First-principles data

With DFT (r2SCAN), we obtain for V3WAl (P-1) a ⟨V_Bader⟩(V) of 12.4 Å3, a ⟨V_Bader⟩(W) of 19.4 Å3 and a ⟨V_Bader⟩(Al) of 14.4 Å3.
Calculations on BaHfAs2O8 (C2/m) with hybrid DFT (HSE06) yield a ΔHf of -2.4 eV/atom.